DFT results

* maslovite (BiPtTe): G₀W₀@r²SCAN G0W0 electron lifetime at 2 eV 8.8 fs, hot-electron inelastic mean free path at 2 eV calculated with G0W0 3.24 nm, hot-electron inelastic mean free path at 5 eV calculated with G0W0 1.3 nm, G0W0 quasiparticle lifetime of holes 2 eV below the Fermi level 10.9 fs, hole IMFP at 2 eV (G0W0) 2.9 nm
* orthorhombic Ir<sub>4</sub>Si<sub>3</sub>As in Cmc2<sub>1</sub>, No. 36, start: r²SCAN: G₀W₀@r²SCAN G0W0 electron lifetime at 2 eV 12.7 fs, hot-electron inelastic mean free path at 2 eV calculated with G0W0 4.0 nm, G0W0 quasiparticle lifetime of holes 2 eV below the Fermi level 7.0 fs, hole IMFP at 2 eV (G0W0) 1.5 nm, hot-electron inelastic mean free path at 5 eV calculated with G0W0 1.4 nm